When potassium germanium triiodide (Pm-3m) is calculated with r2SCAN, the cell volume is 202.3 Å³, the number of atoms in the cell is 5 and the volume per atom is 40.45 Å³.